Measurements on CuFeO2 (delafossite, R-3m) find a density of 5.52 g/cm³ (calculated from cell of artificial material, X-ray density). According to HSE06, CuFeO2 (I4_1/a) has a computed smallest direct band-gap energy E_g,dir of 2.66 eV, a ρ_calc of 4.24 g/cm3 and an E_compound − E_competing phases of 55 meV/atom.
According to HSE06, NiRhS4 (P2_1/c) has a computed smallest direct band-gap energy E_g,dir of 0.45 eV.
At the r²SCAN+rVV10 level, C14H10MnN6O4 (Cc) shows a computed smallest direct band-gap energy E_g,dir of 1.85 eV.
At the HSE06 level, Br2Ca2O2 (C2/m) shows a computed smallest direct band-gap energy E_g,dir of 4.85 eV and a computed band-gap energy (incl. SOC) of 4.48 eV.
According to HSE06, Ge5Te6 (P-31c) has a computed smallest direct band-gap energy E_g,dir of 0.85 eV.
According to HSE06, GeMgSe3 (Pm) has a computed smallest direct band-gap energy E_g,dir of 1.60 eV and a computed band-gap energy (incl. SOC) of 1.54 eV.
At the HSE06 level, Br2CaH2O2Sr (P3m1) shows a computed smallest direct band-gap energy E_g,dir of 5.73 eV, a computed band-gap energy (incl. SOC) of 5.56 eV and a computed minimum vertical band gap in the presence of SOC of 5.56 eV.
At the r²SCAN+U level, Br5GaU (C2/c) shows a computed smallest direct band-gap energy E_g,dir of 1.55 eV and a computed band-gap energy (incl. SOC) of 1.44 eV.
According to r²SCAN, CeLaLi2O2Se2 (P4mm) has a computed smallest direct band-gap energy E_g,dir of 0.82 eV.
At the HSE06 level, CuAu-ordered AlAs2Ga shows a computed smallest direct band-gap energy E_g,dir of 1.91 eV.
According to HSEsol, monoclinic BiO3Sr has a computed smallest direct band-gap energy E_g,dir of 2.29 eV, a ρ_calc of 7.64 g/cm3 and an E_compound − E_competing phases of 0 meV/atom.
According to r²SCAN+rVV10, Cl2Cs2I4Pa (C2/m) has a computed smallest direct band-gap energy E_g,dir of 1.12 eV and a computed band-gap energy (incl. SOC) of 0.92 eV.